crystal & space group & case & theory & result \\
\hline
strontianite (SrCO3) & Pnma & La on Sr's site, in the growth that favours it most & r2SCAN with HSE06 band edges & formation energy for E$_F$ in the middle of the band gap 0.13 eV \\
Mg2Ni2PtZn5 & P4/mbm & - & r²SCAN & R(450 nm) 55 %; R(550 nm) 57 %; R(633 nm) 60 %; R(650 nm) 60 % \\
K$_2$Cu$_3$As$_4$O$_{12}$ & C2/m, #12 & - & r²SCAN & energy above the convex hull 0.0 meV per atom; energy of cohesion 4.16 eV/atom; ρ$_{calc}$ 4.28 g/cm³ \\
Ca$_3$Ni$_2$Ga$_4$ & C2/m, #12 & - & r²SCAN & σ$_{abs}$/V for a small spherical nanoparticle in water at λ = 400–700 nm 24 μm²/μm³; σ$_{abs}$/V for a small spherical nanoparticle in water at λ = 700–1350 nm 6.1 μm²/μm³ \\